compound & space group & functional & electron DOS mass m$_{de}$ [m₀] & CB effective density of states at 300 K [cm^-3] & splitting between the lowest and second-lowest conduction bands [eV] & hole effective mass [m₀] & hole density-of-states effective mass [m₀] & N$_{V}$ (300 K) [cm^-3] \\
\hline
KAlCr$_{2}$O$_{8}$ & P$\bar{3}$m1 & r²SCAN & 11 & 8.7e+20 & 0.00 & 2.2 & 4.1 & 2.1e+20 \\
AgAuS2 & P21/c & r²SCAN & 1.1 & 3e+19 & 0.00 & 0.79 & 1.3 & 3.8e+19 \\